First-principles data

compound	space group	theory	result
Mo2Ir3Zn	P4/mmm	r²SCAN	⟨V_Bader⟩(Mo) 12.4 Å³; ⟨V_Bader⟩(Ir) 17.1 Å³; ⟨V_Bader⟩(Zn) 10.2 Å³
TaCoNi14	Amm2	r²SCAN	⟨V_Bader⟩(Ta) 12.0 Å³; ⟨V_Bader⟩(Co) 10.8 Å³; ⟨V_Bader⟩(Ni) 10.9 Å³
Mn3Ni3Sn2	R3m	r²SCAN	⟨V_Bader⟩(Mn) 12.2 Å³; ⟨V_Bader⟩(Ni) 13.6 Å³; ⟨V_Bader⟩(Sn) 18.2 Å³
Zr3Si	P42/n	r²SCAN	⟨V_Bader⟩(Zr) 19.2 Å³; ⟨V_Bader⟩(Si) 25.1 Å³
C8H10N2O7S	P-1	r2SCAN+rVV10	⟨V_Bader⟩(C) 8.6 Å³; ⟨V_Bader⟩(H) 3.3 Å³; ⟨V_Bader⟩(O) 17.5 Å³; ⟨V_Bader⟩(N) 16.2 Å³; ⟨V_Bader⟩(S) 5.2 Å³
Ba10Bi3Sb3	P-62m	r2SCAN+rVV10	⟨V_Bader⟩(Ba) 33.5 Å³; ⟨V_Bader⟩(Bi) 57.1 Å³; ⟨V_Bader⟩(Sb) 56.0 Å³
SmHoNCl3	C2/m	r2SCAN+rVV10	⟨V_Bader⟩(Sm) 17.0 Å³; ⟨V_Bader⟩(Ho) 14.6 Å³; ⟨V_Bader⟩(N) 16.9 Å³; ⟨V_Bader⟩(Cl) 28.9 Å³
beta-Ti2Se	-	r²SCAN	⟨V_Bader⟩(Ti) 13.2 Å³; ⟨V_Bader⟩(Se) 22.4 Å³